When Lu2UO6 (P321) (temperature: 900, bands: hse06, carriers: electrons, doping: 19) is calculated with strained cells' levels (r2SCAN, without spin-orbit coupling), the electron DP constant is 0.7 eV.
When KMo$_{2}$O$_{4}$ (P$\bar{1}$) (temperature: 900, bands: hse06, carriers: electrons, doping: 19) is calculated with strained cells' levels (r2SCAN, without spin-orbit coupling), the electron DP constant is 1.7 eV.
We ran strained cells' levels (r2SCAN, without spin-orbit coupling) on Hg3W4Mo2Se12 (C2/m) (temperature: 600, bands: hse06, carriers: electrons, doping: 19) and found that its electron DP constant is 2.0 eV.